In the lab, Ca3N2 (pseudo-hexagonal) shows a formation enthalpy of -105 kcal/mol (298 K). When Ca3N2 (#194) is calculated with r2SCAN, the formation energy from the elements is -0.9 eV atom⁻¹. We ran r2SCAN on Fe6Al9Ge (#99) and found that its formation energy from the elements is -0.2 eV atom⁻¹. When Y2Ge3N4 (#44) is calculated with r2SCAN, the formation energy from the elements is -0.7 eV atom⁻¹. We ran r2SCAN on Fe4NiGa2 (R-3m) and found that its formation energy from the elements is -0.1 eV atom⁻¹. We ran LDA on Mg2OS (#8) (remark: doubtful: it includes the strain energy of another functional's geometry) and found that its formation energy from the elements is -2.2 eV atom⁻¹. We ran r2SCAN+rVV10 on ZrRu2O7 (Pnna) and found that its formation energy from the elements is -1.8 eV atom⁻¹. When AuTeO4 (#14) is calculated with r2SCAN, the formation energy from the elements is -0.6 eV atom⁻¹. We ran r2SCAN+rVV10 on TaPtTe5 (Cmcm) and found that its formation energy from the elements is -0.4 eV atom⁻¹.